DFT results

r2SCAN+U predicts that CaMg30CoO32 in P4/mmm has an effective electron mass in the c direction of 22 m_e. r²SCAN predicts that CsKZnH4 in Cmcm has an electron mass parallel to the a-axis of 0.49 m_e, an effective electron mass in the c direction of 0.70 m_e and a conduction-band effective mass along b of 1.5 m_e. r²SCAN gives La(SeO<sub>3</sub>)F in P-1, #2 an electron m* at 6° relative to [111] of 0.83 m_e, an electron mass 14° off the a-axis of 5.1 m_e and an electron m* at 8° relative to [01−1] of 26 m_e. r²SCAN gives ilmenite AgSbO3 in R-3 a m<sub>e</sub>* in the ab plane of 0.26 m_e and an effective electron mass in the c direction of 0.28 m_e. r2SCAN+rVV10 predicts that Ge8Te7Se in R3m has a m<sub>e</sub>* in the ab plane of 0.48 m_e and an effective electron mass in the c direction of 0.098 m_e. r²SCAN predicts that YTaON<sub>2</sub> in P1, #1 has an electron m* at 16° relative to [1−11] of 0.50 m_e, an electron m* at 16° relative to [011] of 0.58 m_e and an electron eff. mass (24° off the (100) normal) of 0.89 m_e. r2SCAN+rVV10 predicts that β-NaFeO2-type LISe has an effective electron mass in the c direction of 0.24 m_e, a conduction-band effective mass along b of 0.26 m_e and an electron mass parallel to the a-axis of 0.31 m_e. r²SCAN predicts that BaLaZnRuO<sub>6</sub> in P1, #1 has an effective mass of electrons at an angle of 14° to the crystallographic c axis of 2.8 m_e, an effective electron mass along a direction 13° from [010] of 3.8 m_e and an electron eff. mass (2° off the (100) normal) of 23 m_e. r²SCAN gives NaBa2Cu3O6 in Fmmm an effective electron mass in the c direction of 0.83 m_e and a conduction-band effective mass along b of 1.4 m_e. r²SCAN gives Ba<sub>2</sub>CaZn<sub>3</sub>F<sub>12</sub> in R-3m, #166 a m<sub>e</sub>* in the ab plane of 0.52 m_e and an effective electron mass in the c direction of 0.54 m_e. r2SCAN+U gives MnTi(PO<sub>4</sub>)<sub>2</sub> in P2<sub>1</sub>/m, #11 an electron mass parallel to the a-axis of 7.8 m_e and a conduction-band effective mass along b of 11 m_e. r²SCAN predicts that CsS2IO8 in C2/m has a conduction-band effective mass along b of 0.33 m_e, an electron effective mass along a direction 9° from the reciprocal axis c* of 4.7 m_e and an electron mass 9° off the a-axis of 25 m_e. r2SCAN+rVV10 gives C6H9BrN2O6P2 in P-1 an electron mass parallel to the a-axis of 3.5 m_e. r2SCAN+rVV10 predicts that WMo2Te4Se2 in P3m1 has a m<sub>e</sub>* in the ab plane of 0.31 m_e. r2SCAN+rVV10 gives Ba<sub>2</sub>Sr<sub>2</sub>Bi<sub>2</sub>O in I4/mmm, #139 a m<sub>e</sub>* in the ab plane of 0.15 m_e and an effective electron mass in the c direction of 1.0 m_e. r2SCAN+rVV10 gives Fr<sub>2</sub>Tl<sub>3</sub>Cl<sub>5</sub> in C2/m, #12 a conduction-band effective mass along b of 0.56 m_e, an effective mass of electrons at an angle of 2° to the crystallographic c axis of 1.0 m_e and an electron eff. mass (2° off the (100) normal) of 3.1 m_e. r2SCAN+rVV10 gives Tl<sub>4</sub>RhSbCl<sub>12</sub> in P4/mmm, #123 a m<sub>e</sub>* in the ab plane of 0.79 m_e and an effective electron mass in the c direction of 1.1 m_e. r2SCAN+rVV10 gives Rb<sub>2</sub>Ce<sub>2</sub>HfS<sub>6</sub> in C2/m, #12 a conduction-band effective mass along b of 0.94 m_e, an electron m* at 9° relative to [101] of 1.3 m_e and a m<sub>e</sub>* along [10−1] of 2.6 m_e. r2SCAN+U+rVV10 gives Ag<sub>2</sub>CoI<sub>4</sub> in I-42m, #121 a m<sub>e</sub>* in the ab plane of 8.9 m_e. r2SCAN+rVV10 predicts that Li<sub>2</sub>Sn(BO<sub>3</sub>)<sub>2</sub> in P-3, #147 has a m<sub>e</sub>* in the ab plane of 0.63 m_e and an effective electron mass in the c direction of 0.79 m_e. r²SCAN gives CsMgScF<sub>6</sub> in Imma, #74 a conduction-band effective mass along b of 2.7 m_e. r²SCAN predicts that NaAgZn<sub>2</sub>F<sub>6</sub> in C2/c, #15 has an electron m* at 4° relative to [101] of 0.51 m_e, a conduction-band effective mass along b of 0.53 m_e and an effective mass of electrons at an angle of 26° to the crystallographic c axis of 0.55 m_e. r²SCAN predicts that Gd3InS6 in Pnnm has an effective electron mass in the c direction of 0.38 m_e, an electron mass parallel to the a-axis of 0.79 m_e and a conduction-band effective mass along b of 2.2 m_e. r2SCAN+rVV10 predicts that Rb<sub>2</sub>PbI<sub>2</sub>Br<sub>2</sub> in I4/mmm, #139 has a m<sub>e</sub>* in the ab plane of 0.22 m_e and an effective electron mass in the c direction of 3.6 m_e.